Computed values

| formula | symmetry | measured | functional | remark | effective mass of electrons [m_e] |
|---|---|---|---|---|---|
| Cs₄I₃Cl | #65 | - | r2SCAN+rVV10 | - | 0.38 |
| K₃MnRh₃S₈ | #166 | - | DFT (r2SCAN) | - | 0.95 |
| La₄SeS₃Cl₄ | #6 | - | DFT-PBEsol | - | 0.76 |
| Na6TeO6 | R-3 | - | DFT (r2SCAN) | - | 0.42 |
| AlB₃Sb₂As₂ | #8 | - | AK13 | - | 0.22 |
| ScSeF | C2/m | - | rSCAN | doubtful | 0.99 |
| Ge | #96 | Ge (Fd-3m): electron mass 0.082 m_e (light electrons (smaller of two masses)) | DFT (r2SCAN) | - | 0.12 |
| CsKI₂ | #166 | - | r2SCAN+rVV10 | - | 0.35 |
| KTaH₂Cl₈ | #2 | - | r2SCAN+rVV10 | - | 5.20 |
| Au2ZnSiS2Se2 | C2 | - | DFT-PBEsol | - | 0.18 |
| KLiReBr6 | P-31c | - | r2SCAN+rVV10 | - | 9.20 |
| MgHgZn₂Te₄ | #160 | - | DFT (r2SCAN) | - | 0.09 |